Simulation summary

Calculations on Zr2HfC3 (P-3m1, no. 164) with PBE yield a unit cell volume (Z = 1) of 77.33 Å³.
Calculations on antifluorite K2S with revPBE+D3 yield a unit cell volume (Z = 4) of 398.8 Å³.